Calculated properties

[r²SCAN with HSE06 band edges] LN-type zinc metatitanate, Ti_Zn (remark: further charges may be stable): transition level above valence band (+2/+1) = 3.50 eV, transition level below conduction band (+2/+1) = 1.07 eV
[r²SCAN+rVV10 with HSE06 band edges] HgCdTe2 in P-4m2, Hg vacancy: transition level above valence band (0/-2) = 0.25 eV, transition level below conduction band (0/-2) = 0.47 eV
[r²SCAN with HSE06 band edges] Cd2SnSiP4 in I-4, Sn vacancy (remark: further charges may be stable): transition level above valence band (-3/-4) = 1.68 eV, transition level below conduction band (-3/-4) = 0.28 eV
[PBE0] α-quartz SiO2 in P3221, As on Si's site next to a vacancy of O (remark: the host may rearrange around As_Si–v_O(+1)): transition level above valence band (+1/0) = 5.36 eV
[r²SCAN with HSE06 band edges] K2MgH4 in I4/mmm, no. 139, K_i: transition level above valence band (+1/0) = 4.15 eV, transition level below conduction band (+1/0) = 0.36 eV
[r²SCAN with HSE06 band edges] Pb6B10O21 in P-1, no. 2, Cl_O, atomic position 2i: 0.45, 0.78, 0.47 (remark: further charges may be stable): transition level above valence band (+1/0) = 3.16 eV, transition level below conduction band (+1/0) = 1.20 eV
[r²SCAN with HSE06 band edges] BaCuSF in P4/nmm, Cu vacancy: transition level above valence band (0/-1) = 0.12 eV, transition level below conduction band (0/-1) = 2.64 eV
[hybrid DFT (HSE06)] Zn2GaPN4 in I-4, no. 82, Ga_Zn, 2a site at (0, 0, 0): transition level above valence band (+1/0) = 3.84 eV, transition level below conduction band (+1/0) = 0.04 eV
[r²SCAN+rVV10 with HSE06 band edges] Mg2Ga2SeS4 in P-3m1, no. 164, N_Se (remark: further charges may be stable): transition level above valence band (0/-1) = 0.14 eV, transition level below conduction band (0/-1) = 1.21 eV
[hybrid DFT (HSE06)] 2H-CuScO2 in P63/mmc, C on O's site: transition level above valence band (+1/0) = 0.30 eV, transition level below conduction band (+1/0) = 3.36 eV, transition level above valence band (0/-1) = 1.77 eV, transition level below conduction band (0/-1) = 1.90 eV, transition level above valence band (-1/-2) = 2.39 eV, transition level below conduction band (-1/-2) = 1.28 eV
[hybrid DFT (HSE06)] ordered Hf0.5Ti0.5O2 in P-1, no. 2, Al_Hf: transition level above valence band (+3/+2) = 0.26 eV, transition level below conduction band (+3/+2) = 4.70 eV, transition level above valence band (+2/+1) = 0.94 eV, transition level below conduction band (+2/+1) = 4.02 eV, transition level above valence band (+1/-1) = 1.44 eV, transition level below conduction band (+1/-1) = 3.51 eV
[DFT (r2SCAN)] amorphous AlN, V on Al's site, mean over sites (remark: the same calculation in HSE06 failed its lab check in oxides; a learned potential made the glass): transition level above valence band (+2/+1) = 0.25 eV, transition level above valence band (+1/0) = 1.13 eV, transition level above valence band (0/-1) = 2.74 eV
[r²SCAN+rVV10 with HSE06 band edges] ordered Mg0.2Cd0.8S in I-4, no. 82, H_i: transition level above valence band (+1/-1) = 2.07 eV, transition level below conduction band (+1/-1) = 0.51 eV
[hybrid DFT (HSE06)] h-BN in P63/mmc, B on N's site next to a vacancy of N (remark: B_N–v_N(-1) has rearranged away from the named sites; B_N–v_N(-2) has rearranged away from the named sites): transition level above valence band (-1/-2) = 5.13 eV, transition level below conduction band (-1/-2) = 0.42 eV
[hybrid DFT (HSE06)] monoclinic zirconium dioxide, Cl_O–F_O: transition level above valence band (+4/+2) = 0.32 eV, transition level below conduction band (+4/+2) = 4.89 eV, transition level above valence band (+2/+1) = 4.70 eV, transition level below conduction band (+2/+1) = 0.51 eV, transition level above valence band (+1/0) = 4.89 eV, transition level below conduction band (+1/0) = 0.32 eV
[r²SCAN with HSE06 band edges] hafnon (hafnium silicate), P_i (remark: further charges may be stable): transition level above valence band (-1/-3) = 5.17 eV, transition level below conduction band (-1/-3) = 2.08 eV